Simulation summary

Measurements on ZnS (zincblende, F-43m) find an electronic permittivity of 5.35. With DFT-r2SCAN, we obtain for 4H-ZnS a slope of E<sub>g</sub>(T) at room temperature of -0.53 meV/K, a zero-point motion correction to the bandgap of -129 meV, an E<sub>g</sub>(300 K) − E<sub>g</sub>(static lattice) of -233 meV, a band gap shift ΔE<sub>g</sub> at room temperature relative to 0 K of -104 meV and a directionally averaged high-frequency permittivity of 5.40.

With DFT-r2SCAN, we obtain for Cu<sub>2</sub>BeSiS<sub>4</sub> (I-42m) a slope of E<sub>g</sub>(T) at room temperature of -0.13 meV/K, a zero-point motion correction to the bandgap of -95 meV, an E<sub>g</sub>(300 K) − E<sub>g</sub>(static lattice) of -104 meV, a band gap shift ΔE<sub>g</sub> at room temperature relative to 0 K of -9 meV and a directionally averaged high-frequency permittivity of 6.60.